First-principles data

compound; space group; method; result
Cu9Hf4Na3O18Ti2; C2; r²SCAN; "unit cell volume 931.7 Å³; number of formula units Z 2"
Pb2SeSnTe2; Cm; r²SCAN; "unit cell volume (24 atoms) 783.1 Å³; volume per atom 32.63 Å³"
pyrite-type nickel diselenide; -; r²SCAN; "unit cell volume 219.7 Å³; number of formula units Z 4"
Cs2Ba2AsSb; P4mm; r²SCAN; "unit cell volume 297.0 Å³; number of formula units Z 1"